| Crystal | Symmetry | Method | Result |
|---|---|---|---|
| Sn2Pb2SeTe3 | P3m1 | r2SCAN+rVV10 | volume of the conventional unit cell 319.2 Å³; number of formula units Z 1 |
| CaAuP | P63/mmc | GGA-PBEsol | volume of the unit cell 121.5 Å³; number of atoms in the cell 6 |
| Ag2CdGeO4 | P2/c | r²SCAN | cell volume V (Z = 2) 214.1 Å³ |
| Sc3As2S | Immm | r²SCAN | cell volume 235.1 Å³; number of formula units Z 2 |
| CmBO3 | P21/m | HSE | volume of the unit cell 121.4 Å³; number of atoms in the cell 10 |
| Zr5Ru4Cu | P4/mmm | r²SCAN | unit cell volume 173.2 Å³; number of formula units Z 1 |
| RaPdF6 | R-3m | r²SCAN | unit cell volume (hexagonal axes) 367.0 Å³; number of atoms in the cell 24 |
| S | P21/c | rev-vdW-DF2 | cell volume V (28 atoms) 669.6 Å³; volume per atom 23.91 Å³ |